When YHfSb (P4/nmm, #129) is calculated with r²SCAN, the unit cell volume (Z = 2) is 150.2 Å³ and the volume per atom is 25.03 Å³. We ran r²SCANh on PbBi7PdGa15O36 (P1, #1) and found that its unit cell volume is 774.6 Å³ and its number of atoms in the cell is 60. When FePdB2 (Amm2, #38) is calculated with PBE, the unit cell volume is 74.52 Å³, the number of atoms in the cell is 8 and the volume per atom is 9.315 Å³. We ran r²SCAN on BaAu8Bi3 (P3m1, #156) and found that its unit cell volume is 271.9 Å³ and its number of formula units Z is 1. When Mg4Zn3O7 (R-3m) is calculated with rigid-ion Morse (force field), the unit cell volume (hexagonal axes) is 391.5 Å³, the number of atoms in the cell is 42 and the volume per atom is 9.320 Å³. We ran PET-MAD-S 1.6 (machine-learned potential) on Cu8Li3Zn3 (C2/m) and found that its unit cell volume is 337.0 Å³ and its number of atoms in the cell is 28. When MnCo2Ni (P4/mmm, #123) is calculated with MS1 (remark: doubtful), the unit cell volume (Z = 1) is 46.48 Å³ and the volume per atom is 11.62 Å³. When CaCoTc2O6 (R3, #146) is calculated with r²SCAN+U, the unit cell volume (hexagonal axes) is 337.5 Å³ and the number of atoms in the cell is 30. When ZrMoSi2 (P21/m) is calculated with HISS, the unit cell volume is 124.0 Å³ and the number of formula units Z is 2. We ran r²SCAN+rVV10 on KCrP2Se4S3 (C2, #5) and found that its unit cell volume (22 atoms) is 551.5 Å³. When L12 CrPd3 is calculated with HSE06 (remark: not the ground state), the unit cell volume is 60.06 Å³, the number of atoms in the cell is 4 and the volume per atom is 15.01 Å³. We ran r²SCAN+rVV10 on Sc2Hf3N6 (R-3m, #166) and found that its unit cell volume (hexagonal axes, 33 atoms) is 376.9 Å³ and its volume per atom is 11.42 Å³. We ran LDA on ordered Ga0.5Al0.5BAs2 (Amm2, #38) and found that its unit cell volume (16 atoms) is 280.9 Å³. When herzenbergite (tin(II) sulfide) is calculated with HSEsol, the unit cell volume is 189.9 Å³ and the number of formula units Z is 4. When Sc3Ag2Ir (P-3m1, #164) is calculated with PET-OMAD-S (machine-learned potential), the unit cell volume is 108.1 Å³, the number of atoms in the cell is 6 and the volume per atom is 18.01 Å³. We ran SOGGA on In2Ga2AsP3 (Pm, #6) and found that its unit cell volume is 183.9 Å³ and its number of formula units Z is 1. When Li2AgI3 (Cmc21, #36) is calculated with PBEsol, the unit cell volume is 775.1 Å³ and the number of atoms in the cell is 24. When Ta3NbMn2 (P4/mmm, #123) is calculated with SevenNet-l3i5 (machine-learned potential), the unit cell volume is 95.04 Å³ and the number of formula units Z is 1. We ran r²SCAN on Pr10Si6O20(CN2)N4 (P1, #1) and found that its unit cell volume (43 atoms) is 591.7 Å³ and its volume per atom is 13.76 Å³. When Ba2CuMgSb2F14 (P-1) is calculated with r²SCAN, the unit cell volume (40 atoms) is 608.4 Å³ and the volume per atom is 15.21 Å³. When CaCu4Zn2 (I4/mmm, #139) is calculated with PBEsol, the unit cell volume is 200.5 Å³, the number of atoms in the cell is 14 and the volume per atom is 14.32 Å³. When NdGa (Cmcm, #63) is calculated with PET-OMat-S (machine-learned potential), the unit cell volume (8 atoms) is 212.3 Å³. We ran r²SCAN on GdOCl (gadolinium oxychloride) (P4/nmm, #129) and found that its unit cell volume is 104.6 Å³, its number of formula units Z is 2 and its volume per atom is 17.44 Å³. When HfTa3Ni3Al5 (Cm) is calculated with PBEsol, the unit cell volume is 345.1 Å³, the number of atoms in the cell is 24 and the volume per atom is 14.38 Å³. When ordered W0.5Mo0.5 (Cmmm, #65) is calculated with PBE, the unit cell volume (4 atoms) is 63.98 Å³. We ran HSE06 on Zr4GaSi (I422) and found that its unit cell volume is 237.9 Å³ and its number of atoms in the cell is 12. When Sr2AuAs (R-3m, #166) is calculated with r²SCAN, the unit cell volume (hexagonal axes) is 390.4 Å³, the number of atoms in the cell is 12 and the volume per atom is 32.53 Å³. We ran r²SCAN on AcIr3Ge2 (P6/mmm, #191) and found that its unit cell volume (Z = 1) is 109.2 Å³. We ran MS2 on malayaite (CaSnSiO5) and found that its unit cell volume is 394.6 Å³ and its number of formula units Z is 4. We ran PET-OMat-S (machine-learned potential) on Li16TaNbP8O (R3, #146) and found that its unit cell volume (hexagonal axes, 81 atoms) is 1302 Å³ and its volume per atom is 16.07 Å³. When Ni3In2Au (P6/mmm, #191) is calculated with PBEsol, the unit cell volume is 97.99 Å³ and the number of formula units Z is 1. We ran rev-vdW-DF2 on FeS (ferrous sulfide) (P4/nmm, #129) and found that its unit cell volume is 63.36 Å³ and its number of atoms in the cell is 4.